Calculated properties

Q: What does r²SCAN give for LaCdNpO6 [P-31c, no. 163]?
A: The number of electrons in occupied 5d states per La atom is 1.0, the band center ε_5d − E_VBM of occupied La states is -2.43 eV, the number of electrons in occupied 4f states per La atom is 0.2, the band center ε_4f − E_VBM of occupied La states is -1.45 eV, the number of electrons in occupied 4d states per Cd atom is 9.9 and the band center ε_4d − E_VBM of occupied Cd states is -6.36 eV.

Task: estimate the r2SCAN+rVV10 result for Sn0.52Ge0.3In0.18Ox glass (remark: a learned potential made the glass).
Answer: electronic dielectric constant 4.09 and relative permittivity ε_r (static) 14.1

Q: What does PET-OMat-S+D3(BJ) (machine-learned potential) give for AsS2 [C2/m, no. 12]?
A: The mean atomic volume is 20.3 A^3/atom.

Q: What does r²SCAN give for RbKSnO3 [C2/c, no. 15]?
A: The mean atomic volume is 18.7 A^3/atom.

Task: estimate the HSE06 result for MgCr2SnSe6 [R3].
Answer: electronic dielectric constant 11.6, optical index n 3.41, birefringence 0.067, reflectivity below the band gap 0.299 and electronic polarisability 41.3 Å³ per formula unit

Task: estimate the r2SCAN+rVV10 result for MnGeON [P4/nmm, no. 129].
Answer: mean atomic volume 13.6 A^3/atom

Task: estimate the GGA-PBEsol result for H4MnAs3NS6 [R3, no. 146] ((0001) biaxial strain, ε = +0.75%).
Answer: magnetization M 0.33 μ_B/atom

Task: estimate the r2SCAN+rVV10 with HSE06 band edges result for substitutional W on the vanadium site in V2O3(SeO3)2 [P21/c, no. 14] (4e site (0.04, 0.17, 0.43)) (remark: further charges may be stable).
Answer: emission FWHM at 300 K for hole capture in charge state 0 0.54 eV

Q: What does GAM give for Cd2Mg3ZnS6 [Cm, no. 8]?
A: The orientationally averaged effective hole mass (harmonic average) is 0.681 m₀.

Q: What does SevenNet-l3i5 (machine-learned potential) give for the (11-20) facet of Mn2Fe2Co [R3m, no. 160] (6.1 Å slab)?
A: The surface formation energy is 2.35 J m-2.

Task: estimate the r²SCAN result for the (100) facet of Zr6Pd7Al16 [Fm-3m, no. 225] (top layer a half layer of Pd, then Zr).
Answer: surface formation energy 1.86 J m-2

Task: estimate the r²SCAN result for RbKIn2O2 [Cm].
Answer: NN In–O separation 2.21 Å, NN K–O separation 2.76 Å and NN Rb–O separation 2.86 Å

Task: estimate the r²SCAN result for LaScSn [P4/nmm, no. 129].
Answer: mean Bader atomic volume of lanthanum 28.2 Å³, mean Bader atomic volume of scandium 15.8 Å³ and mean Bader atomic volume of tin 45.0 Å³

Q: What does r²SCAN give for Ca3Ir3Ge8 [C2/m]?
A: The real relative permittivity (n² − k²) at 633 nm is -0.56 and the ε_2 at 633 nm is 21.

Task: estimate the r²SCAN result for a neutral Ca vacancy defect (site 2 of 3) in SrCa6Mg2 [P4/mmm, no. 123] (relative to the pure elements, supercell of 36 atoms).
Answer: defect formation energy 1.11 eV

Q: What does r2SCAN+rVV10 give for C12H13CdI2N5 [P-1]?
A: The average net Bader charge per Cd atom is 0.99 e, the average net Bader charge per C atom is 0.28 e, the average net Bader charge per N atom is -0.85 e, the average net Bader charge per H atom is 0.08 e and the average net Bader charge per I atom is -0.55 e.

Q: What does r2SCAN+U+rVV10 give for K2MnSnBr6 [R-3, no. 148]?
A: The electron DOS effective mass is 1.5 m₀, the effective density of states in the conduction band at 300 K is 4.4e+19 cm^-3, the energy offset of the next same-spin conduction band is 0.23 eV, the m_h is 1.7 m₀, the hole DOS effective mass is 2.4 m₀ and the N_V (300 K) is 9.2e+19 cm^-3.

Q: What does HSEsol give for silver(II) sulfate [I-4, no. 82]?
A: The calculated band gap E_g is 0.00 eV.

Task: estimate the r²SCAN result for Pt6GaGe [I-42m, no. 121].
Answer: mean atomic volume 15.1 A^3/atom

Q: What does r²SCAN give for Sr2Pt3ZnSn4 [P-4m2, no. 115]?
A: The orbital-resolved DOS at E_F for Sr 4d (eV⁻¹ per Sr atom) is 0.40, the orbital-resolved DOS at E_F for Pt 5d (eV⁻¹ per Pt atom) is 0.25, the orbital-resolved DOS at E_F for Zn 3d (eV⁻¹ per Zn atom) is 0.012, the orbital-resolved DOS at E_F for Sn 5s (eV⁻¹ per Sn atom) is 0.041 and the orbital-resolved DOS at E_F for Sn 5p (eV⁻¹ per Sn atom) is 0.45.

Task: estimate the r²SCAN result for K3Tm(PO4)2 [P21/m, no. 11].
Answer: maximum polar LO phonon wavenumber 1136 cm-1

Q: What does HSE06+D3 give for Sn11WS24 [R-3]?
A: The ΔE_f is -0.49 eV/atom.

Q: What does r²SCAN give for Ca4Al6WO16 [I-4, no. 82]?
A: The zz component of the Ca electric-field-gradient tensor in its principal axis system is 3.77 ×10²¹ V/m², the EFG asymmetry (Ca) is 0.57, the absolute value of eQV_zz/h at the calcium nucleus is 3.72 MHz, the maximum calcium nuclear quadrupole resonance (NQR) frequency is 0.771 MHz, the zz component of the W electric-field-gradient tensor in its principal axis system is -3.43 ×10²¹ V/m² and the EFG asymmetry (W) is 0.00.

Q: What does r2SCAN+rVV10 give for Ca2In5Bi5 [C2/m, no. 12]?
A: The zz component of the Ca electric-field-gradient tensor in its principal axis system is 0.80 ×10²¹ V/m², the EFG asymmetry (Ca) is 0.36, the absolute value of eQV_zz/h at the calcium nucleus is 0.791 MHz and the maximum calcium nuclear quadrupole resonance (NQR) frequency is 0.167 MHz.